Calculated properties

Within r2SCAN meta-GGA, the (21-30) Zr5Al3N surface (P63/mcm, no. 193) is found to have a WF of 4.5 eV. Within r²SCAN shifted to the HSE06 gap, K2Li2ThO4 (C2/m, no. 12) is found to have a principal refractive index at 589 nm (axis nearly normal to the ab plane) of 1.74, a refractive index for 589 nm light polarised at an angle of 5° to the a-axis of 1.78 and a real part of the refractive index for E ∥ b at 589 nm of 1.80. Ca6MgCu2 (Immm, no. 71) was studied in r2SCAN meta-GGA, where its DOS at the Fermi level equals 0.92 per eV per atom. AgPd(SO4)2 (C2/m, no. 12) was studied in r2SCAN meta-GGA, where its B_0 equals 54 GPa. Within r2SCAN meta-GGA, fluorite-type NbH2 (Fm-3m, no. 225) is found to have a free-carrier plasma frequency of 6.05 eV, an rms band velocity at the Fermi level of 5.96 ×10⁵ m/s and a ρ·λ of 8.17 ×10⁻¹⁶ Ω m². Within HSE06 hybrid DFT, Na3Tl3VBr8 (R-3m) is found to have a largest unsigned sphere-projected magnetic moment among vanadium sites of 2.63 μ_B. Within r2SCAN meta-GGA, CaLaY2S4 (P2/m, no. 10) is found to have a position of the reflectivity dip of 400 nm and a reflectivity at the bottom of the spectral dip of 4 %. Within r2SCAN meta-GGA, Sc2Pt5Al (Pbam) is found to have a volumetric mass density of 14.34 g cm⁻³, an energy above the convex hull of competing phases of 3 meV per atom, a crystal binding energy relative to isolated atoms of 6.21 eV/atom and a density of states at the Fermi energy of 0.58 per eV per atom. uvarovite garnet Ca3Cr2Si3O12 was studied in B3LYP, where its m_spin(Cr) equals 2.47 μ_B. Mg16TiSn15O48 (R3) was studied in r²SCANh, where its theoretical E_gap equals 4.6 eV. the (10-10) YIr3Ga2 surface (P6/mmm, no. 191) (top layer half a layer of Ir, then Ga) was studied in r2SCAN meta-GGA, where its surface energy per unit area equals 1.9 J m-2. TiNi4Ir (C2/m, no. 12) was studied in r2SCAN meta-GGA, where its absolute value of the spin moment μ_S at the Ni site (SOC included) equals 0.00 μ_B, its absolute value of the spin moment μ_S at the Ir site (SOC included) equals 0.00 μ_B and its total spin moment M_spin with spin–orbit coupling (SOC) equals 0.00 μB per formula unit. Ba2LaNbO6 (I4/m, no. 87) (-0.8% uniaxial strain along [100]) was studied in HSE06 hybrid DFT, where its cell length c equals 8.741 angstrom, its volumetric mass density equals 6.258 g cm⁻³, its avg. NN distance r_NN equals 2.183 angstrom, its min. La–1NN distance equals 2.372 angstrom, its longest La–neighbour distance in the first coordination sphere equals 2.382 angstrom and its mean ε_trans equals 0.249 %. Within r²SCAN+U, β-LiVO(AsO4) is found to have a separation of the two highest valence bands in the VBM spin channel of 0.00 eV. ScNi4Si (P-6m2) was studied in r2SCAN meta-GGA, where its shear modulus G equals 78 GPa and its elastic modulus equals 204 GPa. Within HSE06 with spin–orbit coupling, an AlGaAs (87.5% Al)/InGaP (50% In) heterostructure, coherently strained to (001)-oriented AlAs is found to have a conduction band offset ΔE_c (positive if lower in Al0.875Ga0.125As) of -0.036 eV, a valence band offset ΔE_v (positive if lower in In0.5Ga0.5P) of -0.020 eV, a theoretical energy gap of Al0.875Ga0.125As of 1.983 eV and a theoretical energy gap of In0.5Ga0.5P of 1.926 eV. Within r2SCAN meta-GGA, RaSbO2Cl (Cmcm, no. 63) is found to have a mean Bader charge on radium atoms of 1.66 e, a mean Bader charge on antimony atoms of 1.86 e, a mean Bader charge on oxygen atoms of -1.34 e and a mean Bader charge on chlorine atoms of -0.84 e. Within PBE0, the complex formed by a S-on-N substitution and a Ti-on-Al substitution (S_N–Ti_Al) in 2H-AlN (remark: at or just beyond a band edge in HSE06) is found to have an acceptor level (0/−) above E_v of 6.13 eV and an acceptor level (0/−) below E_c of 0.19 eV. Rb2TiO3 (Cmce, no. 64) was studied in r2SCAN meta-GGA, where its mean vibrational wavenumber of the Rb sublattice equals 82 cm^-1, its mean vibrational wavenumber of the Ti sublattice equals 379 cm^-1 and its mean vibrational wavenumber of the O sublattice equals 367 cm^-1. Within HSE06 with spin–orbit coupling, conduction-band electrons in Y2GeTaN5 (Cmc21, no. 36) is found to have a Seebeck coefficient at 600 K and a carrier concentration of 1e+18 cm⁻³ of -497 uV/K, a Seebeck coefficient at 600 K and a carrier concentration of 1e+19 cm⁻³ of -302 uV/K and a Seebeck coefficient at 600 K and a carrier concentration of 1e+20 cm⁻³ of -130 uV/K. Within DFT (PBEsol), BaPbCu4O4 (I-4m2, no. 119) (remark: doubtful) is found to have a hole conductivity effective mass (directional harmonic mean) of 2.354 m_e. Within r²SCAN+rVV10, the (0001) Mg2Al2Te2Se3 surface (P-3m1, no. 164) is found to have an E_vac − E_VBM of 5.4 eV. Within r2SCAN meta-GGA, Mg2(BO3)F (Pnma, no. 62) is found to have a B_0 of 132 GPa. Within r²SCAN shifted to the HSE06 gap, K3OsBr2F6 (C2/m) is found to have a RI (long-wavelength limit) of 1.55, an electronic part of the relative permittivity (ε_el) of 2.39, a refractive index at 589 nm of 1.61, a long-wavelength refractive-index anisotropy of 0.014, an optical birefringence at 589 nm of 0.061 and a lowest photon energy with direct absorption coefficient α_dir ≥ 1 μm⁻¹ of 2.18 eV. P-type conduction in CaLa2Ta2N6 (I4/mmm, no. 139) was studied in HSE06 with spin–orbit coupling, where its Seebeck coefficient at 600 K and a carrier concentration of 1e+18 cm⁻³ equals 575 uV/K, its Seebeck coefficient at 600 K and a carrier concentration of 1e+19 cm⁻³ equals 382 uV/K, its Seebeck coefficient at 600 K and a carrier concentration of 1e+20 cm⁻³ equals 187 uV/K and its Seebeck coefficient at 600 K and a carrier concentration of 1e+21 cm⁻³ equals 63 uV/K. The O self-interstitial (O_i) in ordered Sn0.5Ge0.5O2 (Cmmm, no. 65) (in the growth that favours it most) was studied in r²SCAN with HSE06 band edges (remark: further charges may be stable), where its defect formation energy at the valence band maximum (q = 0) equals 3.38 eV, its defect formation energy at the valence band maximum (q = -1) equals 6.85 eV and its defect formation energy at the valence band maximum (q = -2) equals 10.06 eV. La2Cu7Al3 (P2/m, no. 10) was studied in r2SCAN meta-GGA, where its volume equals 17 Å³ per atom. C20H28Br2O4 (P21/c, no. 14) (at 4 GPa) was studied in HSE06+D3, where its theoretical E_gap equals 4.8 eV. the (110) KTlCl2 surface (Fm-3m, no. 225) (10.6 Å film) was studied in DFT (PBEsol), where its surface energy per unit area equals 0.2 J m-2. Within r²SCAN+rVV10, Rb2KIrBr6 (Fm-3m, no. 225) is found to have an average electron effective mass of 0.72 m_e. Ca2MgZn16 (R3m, no. 160) was studied in r2SCAN meta-GGA, where its shear modulus G equals 44.9 GPa, its elastic modulus equals 113 GPa, its Poisson's coefficient ν equals 0.25, its volumetric mass density equals 6.24 g cm⁻³, its bulk modulus equals 76.3 GPa and its universal anisotropy equals 0.12. NaSrAs (P-62m, no. 189) was studied in r²SCAN+rVV10, where its specific heat at constant volume at 298 K equals 0.388 J/g·K.